First-principles data

Ni2GeAs2TeO12 [P312] was studied in HSE06 hybrid DFT, where its net magnetic moment per formula unit equals 0.00 μB.